crystal & space group & case & functional & remark & result \\
\hline
amorphous ZnSnO$_3$ & - & C$_{\mathrm{O}}$ center & hybrid DFT (HSE06) & this method missed its lab check; a learned potential made the glass & site-to-site standard deviation of the vertical transition level (0 → +1) relative to the valence band maximum 0.30 eV; site-to-site standard deviation of the vertical transition level (-2 → -1) relative to the valence band maximum 0.23 eV \\
Tl3Pb2BiSe6 & C2/m & - & r²SCAN+rVV10 & - & imaginary part of the interband dielectric function at 0.5 eV 16; imaginary part of the interband dielectric function at 0.75 eV 7.7; imaginary part of the interband dielectric function at 1 eV 2.9; imaginary part of the interband dielectric function at 1.25 eV 3.9; imaginary part of the interband dielectric function at 1.5 eV 18; imaginary part of the interband dielectric function at 2 eV 8.4 \\
BaMgAsF & P4/nmm, No. 129 & negative charge carriers (e⁻) & r²SCAN + spin-orbit coupling & - & S (900 K, doping 1e+18 cm⁻³) -556 μV/K; S (900 K, doping 1e+19 cm⁻³) -360 μV/K; S (900 K, doping 1e+20 cm⁻³) -179 μV/K \\
Pm-3m LaPd3(111) on P-3c1 Mg4Ta2O9(0001) & - & - & r²SCAN+rVV10 with HSE06 band edges & this method failed a lab check: a barrier's change between two metals on one substrate & n-type SBH 1.48 eV; p-type SBH 4.40 eV \\
C$_{11}$H$_{12}$ClNO$_3$ & P$\bar{1}$, No. 2 & - & r²SCAN+rVV10 & - & hole effective mass at 13° from [01$\bar{1}$] 1.9 m₀; hole effective mass at 13° from [110] 5.6 m₀ \\
FeSn$_2$(CN)$_6$ & P$\bar{3}$, No. 147 & - & r²SCAN+rVV10 & - & rms displacement of Fe along c at 298 K 0.105 Å; rms displacement of Fe perpendicular to c at 298 K 0.094 Å; rms displacement of Sn along c at 298 K 0.117 Å; rms displacement of Sn perpendicular to c at 298 K 0.112 Å; rms displacement of C along c at 298 K 0.120 Å; rms displacement of C perpendicular to c at 298 K 0.109 Å \\
Mo3Cr4 & I4/mmm & - & r²SCAN + spin-orbit coupling & - & MCA energy -0.034 meV per magnetic atom \\
HfSnO$_4$ & I4$_1$/amd, No. 141 & - & DFT (r2SCAN) & - & magnetic moment per atom 0.00 μB per atom \\
CaRuCuSi2 & I-4m2 & -0.5% biaxial strain in the (001) plane & DFT-PBEsol & - & mean atomic volume 15.9 Å³/atom \\
YMgRh$_2$ & Fm$\bar{3}$m, No. 225 & - & DFT (r2SCAN) & - & Re(ε) at 633 nm -5.0; imaginary permittivity ε″ at 633 nm 17 \\
MgTe & P4$_2$/mnm, No. 136 & temperature: 300 K & r²SCAN+rVV10 & - & median mean free path Λ of thermal energy carriers 32 nm; median speed of heat-carrying phonons 1.6 km/s; median relaxation time of heat-carrying phonons 17 ps \\
Y$_8$NiZn$_2$ & C2/m, No. 12 & - & DFT (r2SCAN) & - & yttrium 4d occupation number per atom 2.2; E$_F$-referenced center of mass of the occupied Y 4d partial DOS -1.34 eV; nickel 3d occupation number per atom 8.8; E$_F$-referenced center of mass of the occupied Ni 3d partial DOS -2.12 eV; zinc 3d occupation number per atom 9.9; E$_F$-referenced center of mass of the occupied Zn 3d partial DOS -7.26 eV \\
RbIrNbO$_6$ & Cm, No. 8 & - & DFT (r2SCAN) & - & mean atomic volume 15.3 Å³/atom \\
amorphous arsenic-tellurium-selenium-sulfur (5 at.% As, 78 at.% Te, 6 at.% Se and 11 at.% S) & - & - & r²SCAN+rVV10 & a learned potential made the glass; this method failed its lab check; its conductivities tend to be low & harmonic (Allen-Feldman) thermal conductivity at 600 K 0.142 W/m-K \\
Ca$_9$CdO$_{10}$ & C2/m, No. 12 & Co$_{\mathrm{Cd}}$ center & r²SCAN with HSE06 band edges & further charges may be stable & emission bandwidth at 300 K for electron capture by a center of charge +1 0.69 eV \\
TaNiP & Pnma & (210) surface, no spin & DFT-PBEsol & - & workfunction 4.49 eV \\
Gd$_3$YO$_6$ & Cmc2$_1$, No. 36 & - & DFT (r2SCAN) & - & distance to the convex hull 82 meV/atom; cohesive energy per atom 7.00 eV per atom; volumetric mass density 7.44 g/cm3 \\
SrAgZn & Imm2, No. 44 & (110) face, top layer half a layer of Sr, then Ag & DFT (r2SCAN) & - & workfunction 2.74 eV \\
C6H6ClO2PSn & P-1 & - & r²SCAN+rVV10 & - & distance to the convex hull 126 meV/atom; cohesive energy per atom 4.86 eV per atom; volumetric mass density 2.39 g/cm3; formation energy per atom including spin-orbit coupling -0.489 eV per atom \\
Li$_2$MgTl & Fm$\bar{3}$m, No. 225 & - & DFT (r2SCAN) & - & imaginary part of the interband dielectric function at 3 eV 6.8; imaginary part of the interband dielectric function at 5 eV 3.0 \\
B2 RhZn & - & - & DFT (r2SCAN) & metallic, and in good metals electrons carry most of the heat & electronic thermal conductivity κ$_e$ at 300 K estimated using the Wiedemann-Franz law 160 W/m-K; Pugh's ratio B/G 2.35; longitudinal sound velocity v$_L$ 5.41 km/s; transverse acoustic velocity 2.82 km/s; average elastic wave velocity v$_m$ 3.16 km/s; characteristic Debye temperature Θ 397 K; minimum lattice thermal conductivity κ$_{min}$ 1.1 W/m-K \\
rhombohedral PrAlO$_3$ (11$\bar{2}$0) grown on cubic Si (110), fit 2 & - & - & r²SCAN+rVV10 with HSE06 band edges & 4f levels left out & valence band offset ΔE$_v$ (positive if lower in Si) -4.56 eV; conduction band offset ΔE$_c$ (positive if lower in Si) -0.228 eV \\
HfScCu & P4/mmm, No. 123 & - & PET-OMat-S (machine-learned potential) & - & stiffness matrix element C44 49.84 GPa; VRH Poisson's ratio 0.329; polycrystalline longitudinal sound velocity 4.001 km/s; speed of sound (shear waves, polycrystal) 2.022 km/s; elastic Debye temperature θ$_D$ 253.1 K \\
Sr$_2$MgPt$_3$Sn$_4$ & P$\bar{4}$m2, No. 115 & - & DFT (r2SCAN) & - & plasma frequency ω$_p$ 4.73 eV; root mean square (RMS) electron velocity on the Fermi surface 6.85 ×10⁵ m/s; ρλ 15.7 ×10⁻¹⁶ Ω m²; ħω_p,min 4.03 eV; maximum plasma frequency 5.05 eV; product of resistivity and electron mean free path along the most favourable axis 13.6 ×10⁻¹⁶ Ω m² \\
Er2O2Se & P-3m1 & - & a photovoltaic cell's simulation (drift-diffusion, with HSE06's gap and AMSET on r²SCAN's bands) & - & PCE under a 450 nm laser 0.00 % \\
pyrochlore Gd$_2$Sn$_2$O$_7$ (110)/cubic HfO$_2$ (110) junction & - & - & r²SCAN+rVV10 & - & work of separation 1.92 J/m2; shortest distance across the interface 2.03 Å; dipole-induced potential shift at the interface -0.32 eV \\
LaSnSbO6 & P312 & - & DFT (r2SCAN) & signs depend on the cell's orientation & lattice-mediated part of the Pockels coefficient r$_{22}$ 0.42 pm/V; lattice-mediated part of the Pockels coefficient r$_{41}$ -0.20 pm/V \\
Ba$_2$Ca$_2$P$_2$S & I4/mmm, No. 139 & - & r²SCAN + spin-orbit coupling & The undoped crystal's own electrons and holes change the coefficient by 10 μV/K or more up to 10¹⁹ per cm³ at 900 K, and the second set's often at heavier doping and lower temperature too. Those values hang on the gap, and on giving electrons and holes the same relaxation time. r2SCAN usually makes a gap too narrow. HSE06 gives these bands a gap of 1.13 eV & n$_i$ at 600 K 3.6e+16 cm^-3; n$_i$ at 900 K 9.5e+17 cm^-3 \\
Sr$_3$CuFe$_2$O$_8$ & Pmm2, No. 25 & temperature: 300 K & r²SCAN+U & metallic, and in good metals electrons carry most of the heat; the lattice part leaves out scattering by electrons, so may be too high & lattice thermal conductivity 2.6 W/m-K; isotopically pure lattice thermal conductivity 2.6 W/m-K; lattice thermal conductivity at a grain size of 100 nm 2.4 W/m-K; thermal diffusivity of the lattice 0.91 mm²/s; C$_V$/V 2.86 MJ/(m³ K); C$_v$-weighted anharmonic phonon linewidth as % of frequency 6.8 \\
Zr$_4$Ni & P$\bar{1}$, No. 2 & - & DFT (r2SCAN) & - & plasma frequency ω$_p$ 2.30 eV; root mean square (RMS) electron velocity on the Fermi surface 2.00 ×10⁵ m/s; ρλ 20.2 ×10⁻¹⁶ Ω m²; ħω_p,min 1.95 eV; maximum plasma frequency 2.63 eV; product of resistivity and electron mean free path along the most favourable axis 15.9 ×10⁻¹⁶ Ω m² \\
Ba4CdRe2O12 & R3m & - & r²SCAN + spin-orbit coupling & - & spin-splitting energy ΔE (VB) 0.00 meV; VB spin-splitting coefficient α 0.07 eV Å; spin-orbit-induced spin splitting in the conduction band 11 meV; linear spin-splitting coefficient of the conduction band 0.11 eV Å \\
Na$_3$BiPu$_2$Se$_6$ & C2/m, No. 12 & - & r²SCAN+rVV10 & - & selenium 4p occupation number per atom 4.7; DOS-weighted average of E − E$_{VBM}$ over occupied Se 4p states -2.44 eV \\